Calculated properties

formula, symmetry, method, permittivity at 633 nm (ε1), permittivity at 633 nm (ε2)
Heusler LiNi2Ge, -, r²SCAN, -3.6, 12
YNi2AsN, Cmcm, r²SCAN, -1.2, 12
MgCuAu4Al2, R-3m, r²SCAN, -11, 21
CaRh4Sb2, P42/mnm, r²SCAN, -6.9, 26
V5SiC2, I4/mcm, r²SCAN, 0.53, 27
MgAgZn, Imma, r²SCAN, -19, 17
La2AgGa10, I4/mmm, r²SCAN, -5.4, 30
C36 TiCr2, P63/mmc, r²SCAN, -4.1, 38
CaZnGe2, P21/m, r²SCAN, 6.7, 13
BiHgN, C2/m, r2SCAN+rVV10, 7.1, 17
Y3Zn2, P4/mmm, r²SCAN, 0.33, 15
Zr4ZnC2, Cmcm, r²SCAN, 3.4, 12
Sc3HfNi2, Pmc21, r²SCAN, 3.7, 19
Y2TiIr3Si4, P-4m2, r²SCAN, -4.5, 16
Ca2Ir12P7, P-3, r²SCAN, 10, 18
Sr3Ni6As4P2, Immm, r²SCAN, -3.1, 11
Ti3IrN, Imma, r²SCAN, 2.4, 17
K2URuO6, Fm-3m, r²SCAN, 3.8, 2.6
YMgIrPd, F-43m, r²SCAN, -10, 11
Y2Ir5Ga4, Fmmm, r²SCAN, 0.04, 15
LaPt2Al2, I4/mmm, r²SCAN, -11, 11
Y5Te5Se2, C2/m, r2SCAN+rVV10, 8.4, 1.2
MgNiZn2, I4/mmm, r²SCAN, 1.2, 27
ZrRh2, P63/mmc, r²SCAN, 15, 34